Simulation summary

| formula | space group | method | result |
|---|---|---|---|
| Ga1 Ni2 S4 | Fd-3m | r²SCAN | cell volume V 921.1 Å³; number of atoms in the cell 56; volume per atom 16.45 Å³ |
| Ba1 Cu1 K2 N6 O12 | Fmmm | r2SCAN+U | unit cell volume 1273 Å³; number of formula units Z 4 |
| rutile GeO2 | P42/mnm | r²SCAN | unit cell volume (6 atoms) 55.86 Å³ |
| N1 Nb4 Ni2 | Fd-3m | r²SCAN | volume of the unit cell (Z = 16) 1556 Å³ |
| Au3 Ca2 In4 Si2 | Cmmm | r²SCAN | cell volume V 500.7 Å³; number of atoms in the cell 22 |
| Ba3 Si8 Sr1 | Cmmm | PBEsol | unit cell volume 574.2 Å³; number of formula units Z 2 |
| Cs3CaGe2Cl9 | P-3m1 | r2SCAN+rVV10 | volume of the unit cell 444.6 Å³; number of formula units Z 1 |
| BaSrCa4P2Bi2 | I4mm | PET-OMAD-S+D3(BJ) (machine-learned potential) | volume of the unit cell (20 atoms) 670.1 Å³ |
| Al1 Lu1 O3 | R-3c | PBEsol | conventional cell volume (hexagonal axes, 30 atoms) 378.6 Å³ |
| Hf5 Sn4 | P63/mcm | r2SCAN+rVV10 | unit-cell volume (18 atoms) 383.6 Å³ |
| Hf1 N5 Nb2 V2 | R3m | PBEsol | unit cell volume (hexagonal axes) 295.9 Å³; number of formula units Z 3 |
| MgInAlTe4 | I-4 | PBEsol | cell volume V 468.2 Å³; number of atoms in the cell 14 |
| Cd1 Cl4 K1 Rb1 | I4mm | r2SCAN+rVV10 | unit cell volume (14 atoms) 420.8 Å³ |
| Al1 P1 S4 | P222 | r2SCAN+rVV10 | unit cell volume (12 atoms) 302.6 Å³ |
| YFe2Al2 | I4/mmm | r²SCAN | unit-cell volume 172.3 Å³; number of formula units Z 2 |
| B1 ZnTe | - | PBEsol | cell volume V (Z = 4) 181.0 Å³ |